formula  symmetry  case  functional  remark  result
dibarium ferrite  P4/mmm  ferromagnetic alignment  DFT-r2SCAN  doubtful  volume 14.3 Å³/atom
CuSn2Sb3  Cc  -  r²SCAN+rVV10  -  resistivity times mean free path along worst axis 389 ×10⁻¹⁶ Ω m²
trigonal GeO2 (10-10) deposited on rhombohedral MoS2 (0001)  -  -  r²SCAN+rVV10  -  shortest distance across 2.54 Å
RbK2GdV2O8  P-3m1  -  DFT-r2SCAN  -  magnetic moment 0.50 μB/atom
Ta2RhSe6  C2/m  -  r²SCAN+rVV10  -  unscreened plasma energy of free electrons 2.09 eV; least unscreened plasma energy over polarisations 0.69 eV; lowest plasmon 20.72 eV; sunlight absorbed by an opaque piece 64 %; daylight through a 10 nm film 44 %; width of hyperbolic range 0.14 eV
YScIn2  P4/mmm  -  DFT-r2SCAN  -  unscreened plasma energy of free electrons 3.91 eV; least unscreened plasma energy over polarisations 3.52 eV; lowest plasmon 12.65 eV; sunlight absorbed by an opaque piece 46 %; daylight through a 10 nm film 24 %; width of hyperbolic range 0.00 eV
La6Si2N  P21/c  -  DFT-r2SCAN  -  mean Bader charge (La) 0.97 e; mean Bader charge (Si) -2.02 e; mean Bader charge (N) -1.79 e
NbNiTe5  Cmcm  two-dimensional crystal, 1L nanosheet  HSE06+D3(BJ)  doubtful  work function 4.95 eV
Ba2SrAs2O8  R-3m  -  HSE06+BSE  -  binding energy of the lowest direct exciton 1.012 eV; refractive index at 589 nm with excitons 1.899
YSc2MgPt2  P-3m1  -  DFT-r2SCAN  -  nearest neighbours (Sc–Pt) 2.73 Å; nearest neighbours (Sc–Mg) 2.95 Å; nearest neighbours (Y–Pt) 3.16 Å
Pb3Cd3S5Se  P1  -  DFT-HSE06  -  computed widest gap near the Fermi level 1.550 eV; computed gap between filled and empty levels 1.550 eV
YMgInTe3  Cmcm  -  r²SCAN+rVV10 and r²SCAN  -  strongest infrared line 126 cm-1; strongest infrared line's intensity 391 km/mol; total infrared intensity 1551 km/mol; highest polar longitudinal frequency 292 cm-1
SrNb2O4  Pbcm  -  r²SCAN+rVV10  -  shear modulus 82 GPa; Young's modulus 212 GPa
amorphous Co65Hf10Nb20Si5  -  -  DFT-r2SCAN  a learned potential made the glass  density 9.60 g/cm³
AgIn2AsS2  I-4m2  In-on-Ag antisite, at the defect's most favorable μ limit  r²SCAN+rVV10 with HSE06 band edges  further charges may be stable  formation energy with Fermi level at valence band top (charge +2) -1.02 eV; formation energy with Fermi level at valence band top (charge +1) -0.26 eV; formation energy with Fermi level at valence band top (charge 0) 0.53 eV
holmium gallium garnet (Ho3Ga5O12)  -  -  DFT-r2SCAN  4f levels left out  energy above hull 0.0 meV/atom; density 7.51 g/cm³
Heusler Ru2TiSn  Fm-3m  temperature: 300  Boltzmann equation in PBEsol  -  mean width of the phonons, as a share of their frequency, at 300 K by the Boltzmann equation in PBEsol 0.35 %; share of the lattice thermal conductivity that is tunnelling between modes at 300 K by the Boltzmann equation in PBEsol 0.84 %
Mg4Ni3Cu  P4/mmm  -  DFT-r2SCAN  -  colour CIELAB (L*) 79; colour CIELAB (a*) 2; colour CIELAB (b*) -1; colour CIELAB (C*) 2
LiGdS2  R-3m  -  DFT-r2SCAN  -  distance to the next valence band of its spin 0.10 eV
RbVF4  Cmmm  -  r²SCAN+U  -  bulk modulus 56 GPa
NpV2O6  C2/m  -  r²SCAN+U  -  sizes of spin moments (with spin-orbit coupling, Np) 2.48 μB; sizes of spin moments (with spin-orbit coupling, V) 0.85 μB; net spin moment (with spin-orbit coupling) 4.87 μB per formula unit
KTl  P63/mmc  -  DFT-r2SCAN  -  states at the Fermi level per eV per atom of its element (Tl 6s) 0.001; states at the Fermi level per eV per atom of its element (Tl 6p) 0.28
GaAl3P4  P-43m  Ga vacancy  DFT-HSE06  -  transition level above valence band (+3/+1) 0.71 eV; transition level below conduction band (+3/+1) 1.61 eV; transition level above valence band (+1/-1) 1.18 eV; transition level below conduction band (+1/-1) 1.13 eV; transition level above valence band (-1/-2) 1.25 eV; transition level below conduction band (-1/-2) 1.06 eV
ScSbSe  P4/nmm  -  DFT-PBEsol  -  density of states within about 0.2 eV of the Fermi level 0.403 states/eV per atom; Drude plasma energy (mean over directions) 5.168 eV; Drude plasma energy (in the basal plane) 6.224 eV; Drude plasma energy (along c) 1.626 eV; resistivity times mean free path, ρλ (mean over directions) 15.04 10⁻¹⁶ Ω m²; resistivity times mean free path, ρλ (in the basal plane) 10.53 10⁻¹⁶ Ω m²
Y6P5S  C2/m  -  DFT-r2SCAN  -  volume 22.6 Å³/atom
Ce2Si2IBr  P3m1  -  r²SCAN+rVV10  -  magnetic moment 0.00 μB/atom
hexagonal ditungsten trinitride  -  -  r²SCAN+rVV10  -  states at the Fermi level per eV per atom of its element (W 5d) 0.40; states at the Fermi level per eV per atom of its element (N 2p) 0.31
In3Te4Br  C2  -  r²SCAN+rVV10  -  volume 36.3 Å³/atom
C12H10N2Te2  P1  under 1.5 GPa  PET-OMAD-S+D3(BJ) (machine-learned potential)  without LO-TO splitting  highest zone-center phonon 3042 cm-1
SrMg2NiF8  Cmmm  (110) surface, ending in half a plane of Mg over F, from the bulk band edges  DFT-HSE06  -  surface ionization energy 8.42 eV
Cs2LaInBr6  P21/c  -  r²SCAN+rVV10  -  energy above hull 47 meV/atom; cohesive energy 3.61 eV/atom; density 4.09 g/cm³
LaNiIrAl5  Imm2  -  DFT-r2SCAN  -  bulk modulus 102 GPa